We ran r2SCAN on Sr2Cu2O5 (Cmcm) and found that its unit cell volume (36 atoms) is 457.2 Å³.
When La2Rh4FeSb3 (P-4m2) is calculated with PBEsol, the unit cell volume is 201.7 Å³ and the number of formula units Z is 1.
When Na4SrF6 (R-3c) is calculated with r2SCAN, the conventional cell volume (hexagonal axes, Z = 6) is 1166 Å³.
When CoSi (Pnma) is calculated with GFN1-xTB (tight binding) (remark: doubtful: it relaxed to a cell whose proportions differ from the given one's by over 8%), the unit cell volume is 100.5 Å³ and the number of atoms in the cell is 8.
We ran PET-OMat-S (machine-learned potential) on Al2TaNbO8 (Cm) and found that its volume of the unit cell (24 atoms) is 291.6 Å³.
When AsS2 (C2/m) is calculated with rev-vdW-DF2, the unit cell volume is 247.7 Å³, the number of formula units Z is 4 and the volume per atom is 20.64 Å³.
We ran HSE06 on BaSrCrF6 (Pmmm) and found that its unit cell volume (Z = 1) is 189.2 Å³ and its volume per atom is 21.02 Å³.
We ran HSE06 on SrPbZr3O8 (Cm) and found that its volume of the unit cell (Z = 2) is 405.8 Å³.